DFT results

[r2SCAN+rVV10] Ge8Te7Se (R3m): Bader partial charge averaged over Ge sites = 0.43 e, Bader partial charge averaged over Te sites = -0.40 e, Bader partial charge averaged over Se sites = -0.67 e
[DFT-r2SCAN] Ba6CaSr10 (#162): Bader partial charge averaged over Ba sites = 0.28 e, Bader partial charge averaged over Sr sites = -0.09 e, Bader partial charge averaged over Ca sites = -0.76 e